Simulation summary

Crystal & Symmetry & Functional & Result \\
\hline
Ba$_{2}$Mo$_{15}$Se$_{19}$ & R$\bar{3}$c, rhombohedral & r2SCAN & electrons per atom (filled shells, Ba 5p) 6.0; band centre from the Fermi level (filled shells, Ba 5p) -13.97 eV; electrons per atom (filled shells, Mo 4d) 5.2; band centre from the Fermi level (filled shells, Mo 4d) -2.40 eV; electrons per atom (filled shells, Se 4p) 4.5; band centre from the Fermi level (filled shells, Se 4p) -3.18 eV \\
RbCu$_{2}$VS$_{4}$ & Ama2, orthorhombic & r2SCAN & electrons per atom (filled shells, S 3p) 4.7; band centre from the valence band top (filled shells, S 3p) -3.24 eV \\